PET-OMAD-S (machine-learned potential) predicts that YLu3B4 (space group Cm) has a transverse speed of sound in a polycrystal of 2.263 km/s and an elastic Debye temperature of 297.7 K.

PET-OMat-S (machine-learned potential) predicts that Ti3Co3RuAl (space group No. 20) has a transverse speed of sound in a polycrystal of 3.442 km/s and an elastic Debye temperature of 482.9 K.